Calculations on orthorhombic NaFe5O8 (sodium iron oxide) (space group Pmna) with r²SCAN+U yield a magnetic moment of 5.00 μB per formula unit. With r2SCAN, we obtain for tetragonal LiCuBeSe2 (lithium copper beryllium selenide) (space group P-4m2) a magnetic moment of 0.00 μB per formula unit. With r2SCAN, we obtain for tetragonal YLaO2Se (space group I4mm) a magnetic moment of 0.00 μB per formula unit. With r2SCAN, we obtain for rhombohedral chromium trichloride a magnetic moment of 3.0 μB per formula unit. With r²SCAN+rVV10, we obtain for monoclinic MoFeSi2N4F2 (space group Cm) (remark: the magnetic order is undecided) a magnetic moment of 0.00 μB per formula unit. With LDA, we obtain for tetragonal UNi5Al2 intermetallic (space group I4/mmm) (remark: another spin order may be lower) a magnetic moment of 1.08 μB per formula unit. Calculations on rhombohedral SrEuTe2 (strontium europium telluride) (space group R-3m) with r2SCAN yield a magnetic moment of 7.0 μB per formula unit. With PBEsol, we obtain for BiSbMnFeO6 (space group R3) (remark: another spin order may be lower) a magnetic moment of 7.00 μB per formula unit. With r2SCAN, we obtain for cubic SrIrSi (strontium iridium silicide) (space group P213) a magnetic moment of 0.00 μB per formula unit. Calculations on tetragonal LaYMn6Si5 (lanthanum yttrium manganese silicide) (space group I4mm) with r2SCAN yield a magnetic moment of 0.00 μB per formula unit. Calculations on ScZrBi (space group I4/mmm) with r²SCAN+rVV10 yield a magnetic moment of 0.00 μB per formula unit. With r2SCAN, we obtain for rhombohedral Al4Ga3AuCu6O14 (space group R3) a magnetic moment of 0.00 μB per formula unit.